1. Ti₂WSi₆ in P6₂22, no. 180: r2SCAN cell volume (27 atoms) 369.4 Å³
2. NaScAg₂Cl₆ in R3, no. 146: r2SCAN+rVV10 conventional cell volume (hexagonal axes, Z = 3) 699.7 Å³
3. Mg2SnZnO4 in Cmmm: SevenNet-l3i5 (machine-learned potential) volume of the unit cell (16 atoms) 187.7 Å³
4. Mg₂Ga₂(CN₂)₅ in P-1, no. 2: r2SCANh cell volume (Z = 2) 419.1 Å³, volume per atom 11.03 Å³